Computed values

formula, symmetry, theory, result
SrLaAg10, Pmmm, r²SCAN, N_4d(E_F) of Sr in states/(eV·Sr atom) 0.68; N_5d(E_F) of La in states/(eV·La atom) 1.53; N_4f(E_F) of La in states/(eV·La atom) 0.11; N_4d(E_F) of Ag in states/(eV·Ag atom) 0.063
La2Zn3Ge, Pmm2, r²SCAN, N_5d(E_F) of La in states/(eV·La atom) 1.30; N_4f(E_F) of La in states/(eV·La atom) 0.081; N_3d(E_F) of Zn in states/(eV·Zn atom) 0.013; N_4s(E_F) of Ge in states/(eV·Ge atom) 0.012; N_4p(E_F) of Ge in states/(eV·Ge atom) 0.16
Hf₃Co₂Pd₂As₄, "Pm, #6", r²SCAN, N_5d(E_F) of Hf in states/(eV·Hf atom) 0.46; N_3d(E_F) of Co in states/(eV·Co atom) 1.00; N_4d(E_F) of Pd in states/(eV·Pd atom) 0.18; N_4s(E_F) of As in states/(eV·As atom) 0.013; N_4p(E_F) of As in states/(eV·As atom) 0.17
Zr2Co3Pt3, Pmmm, r²SCAN, N_4d(E_F) of Zr in states/(eV·Zr atom) 0.13; N_3d(E_F) of Co in states/(eV·Co atom) 0.49; N_5d(E_F) of Pt in states/(eV·Pt atom) 0.080
Ba5SbP2, I4/mcm, r²SCAN+rVV10, N_5d(E_F) of Ba in states/(eV·Ba atom) 0.088; N_5s(E_F) of Sb in states/(eV·Sb atom) 0.001; N_5p(E_F) of Sb in states/(eV·Sb atom) 0.020; N_3p(E_F) of P in states/(eV·P atom) 0.054
ordered BaZn₂Ge₀.₅Si₁.₅, "P4̄m2, #115", r²SCAN, N_5d(E_F) of Ba in states/(eV·Ba atom) 0.19; N_3d(E_F) of Zn in states/(eV·Zn atom) 0.014; N_4s(E_F) of Ge in states/(eV·Ge atom) 0.065; N_4p(E_F) of Ge in states/(eV·Ge atom) 0.48; N_3p(E_F) of Si in states/(eV·Si atom) 0.40
Sr₂Pt₃CuZn₄, "P4̄m2, #115", r²SCAN, N_4d(E_F) of Sr in states/(eV·Sr atom) 0.39; N_5d(E_F) of Pt in states/(eV·Pt atom) 0.20; N_3d(E_F) of Cu in states/(eV·Cu atom) 0.076; N_3d(E_F) of Zn in states/(eV·Zn atom) 0.008
SrPdSnSi2, I4mm, r²SCAN, N_4d(E_F) of Sr in states/(eV·Sr atom) 0.18; N_4d(E_F) of Pd in states/(eV·Pd atom) 0.19; N_5s(E_F) of Sn in states/(eV·Sn atom) 0.033; N_5p(E_F) of Sn in states/(eV·Sn atom) 0.32; N_3p(E_F) of Si in states/(eV·Si atom) 0.34
TiV₂Ir₉, "P4/mmm, #123", r²SCAN, N_3d(E_F) of Ti in states/(eV·Ti atom) 0.20; N_3d(E_F) of V in states/(eV·V atom) 0.39; N_5d(E_F) of Ir in states/(eV·Ir atom) 0.42
V₁₂RuSi₃, "Pmmm, #47", r²SCAN, N_3d(E_F) of V in states/(eV·V atom) 0.99; N_4d(E_F) of Ru in states/(eV·Ru atom) 0.34; N_3p(E_F) of Si in states/(eV·Si atom) 0.12
CsAuGa2, Cmcm, r²SCAN, N_5d(E_F) of Au in states/(eV·Au atom) 0.12; N_4s(E_F) of Ga in states/(eV·Ga atom) 0.088; N_4p(E_F) of Ga in states/(eV·Ga atom) 0.68
TiNi₂Cu, "Pmmn, #59", r²SCAN, N_3d(E_F) of Ti in states/(eV·Ti atom) 0.75; N_3d(E_F) of Ni in states/(eV·Ni atom) 0.36; N_3d(E_F) of Cu in states/(eV·Cu atom) 0.13
Na3ScF7, Cm, r²SCAN, N_3d(E_F) of Sc in states/(eV·Sc atom) 0.004; N_2p(E_F) of F in states/(eV·F atom) 0.15
Na₂UZr₂Se₆, "C2/m, #12", r²SCAN+rVV10, N_6d(E_F) of U in states/(eV·U atom) 0.49; N_5f(E_F) of U in states/(eV·U atom) 0.42; N_4d(E_F) of Zr in states/(eV·Zr atom) 1.01; N_4p(E_F) of Se in states/(eV·Se atom) 0.086
ErOsB₂, "Pnma, #62", r²SCAN, N_5d(E_F) of Er in states/(eV·Er atom) 0.22; N_5d(E_F) of Os in states/(eV·Os atom) 0.74; N_2p(E_F) of B in states/(eV·B atom) 0.18
SrCuGe2, Cmcm, r²SCAN, N_4d(E_F) of Sr in states/(eV·Sr atom) 0.28; N_3d(E_F) of Cu in states/(eV·Cu atom) 0.14; N_4s(E_F) of Ge in states/(eV·Ge atom) 0.042; N_4p(E_F) of Ge in states/(eV·Ge atom) 0.36
CaPd5Bi2, Immm, r²SCAN, N_3d(E_F) of Ca in states/(eV·Ca atom) 0.13; N_4d(E_F) of Pd in states/(eV·Pd atom) 0.35; N_6s(E_F) of Bi in states/(eV·Bi atom) 0.068; N_6p(E_F) of Bi in states/(eV·Bi atom) 0.60
Zr₂Pt₂In, "P4₂/mnm, #136", r²SCAN, N_4d(E_F) of Zr in states/(eV·Zr atom) 0.74; N_5d(E_F) of Pt in states/(eV·Pt atom) 0.16; N_5s(E_F) of In in states/(eV·In atom) 0.030; N_5p(E_F) of In in states/(eV·In atom) 0.37
Sr₂Pt₆BP, "R3̄m, #166", r²SCAN, N_4d(E_F) of Sr in states/(eV·Sr atom) 0.15; N_5d(E_F) of Pt in states/(eV·Pt atom) 0.30; N_2p(E_F) of B in states/(eV·B atom) 0.15; N_3p(E_F) of P in states/(eV·P atom) 0.37
Ta₂V₃Pt, "P6₃/mmc, #194", r²SCAN, N_5d(E_F) of Ta in states/(eV·Ta atom) 0.68; N_3d(E_F) of V in states/(eV·V atom) 0.90; N_5d(E_F) of Pt in states/(eV·Pt atom) 0.35
La₂Ni₁₆In, "R3m, #160", r²SCAN, N_5d(E_F) of La in states/(eV·La atom) 0.30; N_4f(E_F) of La in states/(eV·La atom) 0.046; N_3d(E_F) of Ni in states/(eV·Ni atom) 1.03; N_5s(E_F) of In in states/(eV·In atom) 0.11; N_5p(E_F) of In in states/(eV·In atom) 0.22
SmIr₂B₂, "Fddd, #70", r²SCAN, N_5d(E_F) of Sm in states/(eV·Sm atom) 0.85; N_5d(E_F) of Ir in states/(eV·Ir atom) 0.29; N_2p(E_F) of B in states/(eV·B atom) 0.18
CaSn₃, "Pm3̄m, #221", r²SCAN, N_3d(E_F) of Ca in states/(eV·Ca atom) 0.19; N_5s(E_F) of Sn in states/(eV·Sn atom) 0.025; N_5p(E_F) of Sn in states/(eV·Sn atom) 0.21
Hf6Ga2B, P-62m, r²SCAN, N_5d(E_F) of Hf in states/(eV·Hf atom) 0.91; N_4s(E_F) of Ga in states/(eV·Ga atom) 0.014; N_4p(E_F) of Ga in states/(eV·Ga atom) 0.23; N_2p(E_F) of B in states/(eV·B atom) 0.16